Calculations on B8O (Cm) (at 300 K) with r²SCAN yield a phonon thermal conductivity (κph) of 110 W/(m·K), an isotopically pure lattice thermal conductivity of 120 W/(m·K), a polycrystalline lattice thermal conductivity (100 nm grain size) of 29 W/(m·K), a phonon thermal diffusivity of 48 mm²/s, a CV/V of 2.35 MJ/(m³ K) and a heat-capacity-weighted mean anharmonic linewidth relative to frequency (%) of 0.15.

With r²SCAN, we obtain for Zr5Sb3S (P63/mcm) (at 300 K) (remark: metallic, and in good metals electrons carry most of the heat; the lattice part leaves out scattering by electrons, so may be too high) a phonon thermal conductivity (κph) of 3.6 W/(m·K), an isotopically pure lattice thermal conductivity of 3.8 W/(m·K), a polycrystalline lattice thermal conductivity (100 nm grain size) of 2.9 W/(m·K), a phonon thermal diffusivity of 1.9 mm²/s, a CV/V of 1.87 MJ/(m³ K) and a heat-capacity-weighted mean anharmonic linewidth relative to frequency (%) of 1.2.

Calculations on half-Heusler BiPdSc (F-43m, #216) (at 300 K) with r²SCAN yield a phonon thermal conductivity (κph) of 9.2 W/(m·K), an isotopically pure lattice thermal conductivity of 9.2 W/(m·K), a polycrystalline lattice thermal conductivity (100 nm grain size) of 4.6 W/(m·K), a phonon thermal diffusivity of 5.2 mm²/s, a CV/V of 1.76 MJ/(m³ K) and a heat-capacity-weighted mean anharmonic linewidth relative to frequency (%) of 0.66.

With r²SCAN, we obtain for YSc2N3 (P-3m1) (at 600 K) a κL along a of 7.7 W/(m·K), a lattice thermal conductivity along the b axis of 7.7 W/(m·K) and a κ_lat (c axis) of 7.1 W/(m·K).

Calculations on NiCr5S8 (P2/m) (at 600 K) with r²SCAN (remark: metallic, and in good metals electrons carry most of the heat; the lattice part leaves out scattering by electrons, so may be too high) yield a phonon thermal conductivity (κph) of 2.6 W/(m·K), an isotopically pure lattice thermal conductivity of 2.6 W/(m·K), a polycrystalline lattice thermal conductivity (100 nm grain size) of 2.1 W/(m·K), a phonon thermal diffusivity of 1.1 mm²/s, a CV/V of 2.41 MJ/(m³ K) and a heat-capacity-weighted mean anharmonic linewidth relative to frequency (%) of 3.4.

With r2SCAN+rVV10, we obtain for AlGa2AsTe3 (Cm, #8) (at 300 K) a κL along a of 4.7 W/(m·K), a lattice thermal conductivity along the b axis of 8.6 W/(m·K) and a κ_lat (c axis) of 4.4 W/(m·K).

Calculations on SmRbO2 (R-3m, #166) (at 300 K) with r²SCAN yield a κL along a of 7.8 W/(m·K), a lattice thermal conductivity along the b axis of 7.8 W/(m·K) and a κ_lat (c axis) of 3.4 W/(m·K).

Calculations on CsSi(P2O7)F (P21) (at 600 K) with r²SCAN yield a phonon thermal conductivity (κph) of 1.3 W/(m·K), an isotopically pure lattice thermal conductivity of 1.3 W/(m·K), a polycrystalline lattice thermal conductivity (100 nm grain size) of 1.3 W/(m·K), a phonon thermal diffusivity of 0.54 mm²/s, a CV/V of 2.42 MJ/(m³ K) and a heat-capacity-weighted mean anharmonic linewidth relative to frequency (%) of 4.4.

Calculations on verbeekite (PdSe2) (at 600 K) with r²SCAN yield a κL along a of 4.0 W/(m·K), a lattice thermal conductivity along the b axis of 2.3 W/(m·K) and a κ_lat (c axis) of 5.2 W/(m·K).

With r2SCAN+U+rVV10, we obtain for scacchite (MnCl2) (at 300 K) a phonon thermal conductivity (κph) of 4.1 W/(m·K), an isotopically pure lattice thermal conductivity of 4.2 W/(m·K), a polycrystalline lattice thermal conductivity (100 nm grain size) of 3.2 W/(m·K), a phonon thermal diffusivity of 2.4 mm²/s, a CV/V of 1.70 MJ/(m³ K) and a heat-capacity-weighted mean anharmonic linewidth relative to frequency (%) of 3.1.

Calculations on AuS (C2/m, #12) (at 300 K) with r2SCAN+rVV10 yield a phonon thermal conductivity (κph) of 9.2 W/(m·K), an isotopically pure lattice thermal conductivity of 9.2 W/(m·K), a polycrystalline lattice thermal conductivity (100 nm grain size) of 6.2 W/(m·K), a phonon thermal diffusivity of 5.2 mm²/s, a CV/V of 1.78 MJ/(m³ K) and a heat-capacity-weighted mean anharmonic linewidth relative to frequency (%) of 1.0.

With r2SCAN+U, we obtain for orthorhombic MnGdO3 (at 300 K) a κL along a of 4.9 W/(m·K), a lattice thermal conductivity along the b axis of 6.8 W/(m·K) and a κ_lat (c axis) of 5.7 W/(m·K).

Calculations on CaLaNiFeO6 (Pc) (at 600 K) with r2SCAN+U yield a κL along a of 2.2 W/(m·K), a lattice thermal conductivity along the b axis of 2.0 W/(m·K) and a κ_lat (c axis) of 2.1 W/(m·K).

With r²SCAN, we obtain for Ir3Si4 (Pnma, #62) (at 600 K) (remark: metallic, and in good metals electrons carry most of the heat; the lattice part leaves out scattering by electrons, so may be too high) a κL along a of 3.8 W/(m·K), a lattice thermal conductivity along the b axis of 4.6 W/(m·K) and a κ_lat (c axis) of 3.9 W/(m·K).

Calculations on La2NSeF (C2/m, #12) (at 300 K) with r²SCAN yield a κL along a of 2.1 W/(m·K), a lattice thermal conductivity along the b axis of 5.1 W/(m·K) and a κ_lat (c axis) of 2.7 W/(m·K).

Calculations on BaGeSiS4 (P21/m) (at 600 K) with r2SCAN+rVV10 yield a phonon thermal conductivity (κph) of 1.1 W/(m·K), an isotopically pure lattice thermal conductivity of 1.1 W/(m·K), a polycrystalline lattice thermal conductivity (100 nm grain size) of 0.88 W/(m·K), a phonon thermal diffusivity of 0.67 mm²/s, a CV/V of 1.57 MJ/(m³ K) and a heat-capacity-weighted mean anharmonic linewidth relative to frequency (%) of 6.2.

Calculations on ScCoAl5 (P4/mmm) (at 600 K) with r²SCAN (remark: metallic, and in good metals electrons carry most of the heat; by r2SCAN, their part is 68 W/(m K) at 300 K; the lattice part leaves out scattering by electrons, so may be too high) yield a phonon thermal conductivity (κph) of 6.1 W/(m·K), an isotopically pure lattice thermal conductivity of 6.1 W/(m·K), a polycrystalline lattice thermal conductivity (100 nm grain size) of 4.7 W/(m·K), a phonon thermal diffusivity of 2.4 mm²/s, a CV/V of 2.51 MJ/(m³ K) and a heat-capacity-weighted mean anharmonic linewidth relative to frequency (%) of 1.7.

Calculations on Sr2NiMoO6 (I4/m) (at 600 K) with r2SCAN+U yield a κL along a of 1.5 W/(m·K), a lattice thermal conductivity along the b axis of 1.5 W/(m·K) and a κ_lat (c axis) of 1.8 W/(m·K).

Calculations on VMoO5 (Cm) (at 600 K) with r2SCAN+U yield a κL along a of 2.9 W/(m·K), a lattice thermal conductivity along the b axis of 6.3 W/(m·K) and a κ_lat (c axis) of 2.8 W/(m·K).

With r²SCAN, we obtain for AlInCu2Se3S (P1, #1) (at 300 K) a κL along a of 4.9 W/(m·K), a lattice thermal conductivity along the b axis of 4.8 W/(m·K) and a κ_lat (c axis) of 4.9 W/(m·K).

Calculations on Ho3PrS6 (P2_1/m, #11) (at 600 K) with r²SCAN yield a phonon thermal conductivity (κph) of 1.8 W/(m·K), an isotopically pure lattice thermal conductivity of 1.8 W/(m·K), a polycrystalline lattice thermal conductivity (100 nm grain size) of 1.4 W/(m·K), a phonon thermal diffusivity of 1.0 mm²/s, a CV/V of 1.73 MJ/(m³ K) and a heat-capacity-weighted mean anharmonic linewidth relative to frequency (%) of 3.7.

With r2SCAN+U, we obtain for CrSO4F (C2/c, #15) (at 600 K) a phonon thermal conductivity (κph) of 3.0 W/(m·K), an isotopically pure lattice thermal conductivity of 3.0 W/(m·K), a polycrystalline lattice thermal conductivity (100 nm grain size) of 2.6 W/(m·K), a phonon thermal diffusivity of 0.96 mm²/s, a CV/V of 3.12 MJ/(m³ K) and a heat-capacity-weighted mean anharmonic linewidth relative to frequency (%) of 5.2.

Calculations on GaFeNiO4 (Imma, #74) (at 600 K) with r2SCAN+U yield a phonon thermal conductivity (κph) of 12 W/(m·K), an isotopically pure lattice thermal conductivity of 12 W/(m·K), a polycrystalline lattice thermal conductivity (100 nm grain size) of 7.0 W/(m·K), a phonon thermal diffusivity of 3.2 mm²/s, a CV/V of 3.74 MJ/(m³ K) and a heat-capacity-weighted mean anharmonic linewidth relative to frequency (%) of 2.7.

Calculations on PbFeO4B (Pnma, #62) (at 600 K) with r2SCAN+U yield a phonon thermal conductivity (κph) of 1.6 W/(m·K), an isotopically pure lattice thermal conductivity of 1.7 W/(m·K), a polycrystalline lattice thermal conductivity (100 nm grain size) of 1.4 W/(m·K), a phonon thermal diffusivity of 0.57 mm²/s, a CV/V of 2.88 MJ/(m³ K) and a heat-capacity-weighted mean anharmonic linewidth relative to frequency (%) of 5.8.